First-principles data

Task: estimate the DFT (LDA) result for PdNiGe [P4/nmm].
Answer: unit-cell volume 78.12 Å³ and number of atoms in the cell 6

Task: estimate the DFT-r2SCAN result for RbAl6Si2F27 [R32].
Answer: conventional cell volume (hexagonal axes, Z = 3) 1253 Å³

Q: What does rev-vdW-DF2 give for rock salt zirconium(IV) carbide?
A: The conventional cell volume (Z = 4) is 103.6 Å³.

Task: estimate the r2SCAN+rVV10 result for Li2BaGeTe3S [Cm].
Answer: volume of the unit cell (Z = 2) 470.2 Å³

Q: What does SCAN give for NaScTe2 [I4/mcm]?
A: The unit-cell volume (16 atoms) is 506.1 Å³.

Task: estimate the OFR2 result for CrB-type niobium monoboride.
Answer: conventional cell volume 90.44 Å³ and number of atoms in the cell 8

Q: What does DFT-PBEsol give for Ge2MgSe2Te [Immm]?
A: The unit cell volume is 274.3 Å³ and the number of formula units Z is 2.

Q: What does SevenNet-l3i5 (machine-learned potential) give for Pb2SeTe [R-3m]?
A: The volume of the unit cell (hexagonal axes) is 391.7 Å³ and the number of atoms in the cell is 12.

Task: estimate the DFT-PBEsol result for BaScAl2O6 [R-3].
Answer: cell volume (hexagonal axes, Z = 3) 420.8 Å³

Q: What does DFT-HSE06 give for NaPSe3 [C2/m]?
A: The conventional cell volume is 548.5 Å³ and the number of formula units Z is 4.

Task: estimate the DFT-r2SCAN result for Ti2V3H [I-4m2].
Answer: unit cell volume 157.7 Å³, number of formula units Z 2 and volume per atom 13.14 Å³

Task: estimate the DFT-r2SCAN result for NaTaMoO6 [R3].
Answer: conventional cell volume (hexagonal axes) 343.4 Å³, number of formula units Z 3 and volume per atom 12.72 Å³

Task: estimate the GFN1-xTB (tight binding) result for SnGe2Si5 [P3m1].
Answer: volume of the unit cell (8 atoms) 188.2 Å³

Q: What does DFT-r2SCAN give for MoZr4N5 [Immm]?
A: The unit-cell volume is 233.6 Å³ and the number of atoms in the cell is 20.

Q: What does MACE-MPA-0 (machine-learned potential) give for zirconium(IV) silicate [C2/m]?
A: The cell volume (24 atoms) is 300.3 Å³.

Task: estimate the DFT-r2SCAN result for LiCu5Al6Te12 [P2221].
Answer: unit cell volume (Z = 2) 1332 Å³